CdMgO2 (P4/mmm, No. 123) was studied in LDA (VWN) (remark: doubtful: it includes the strain energy of another functional's geometry), where its formation energy referenced to the Fm-3m phases of CdO and MgO equals 135.9 meV per atom.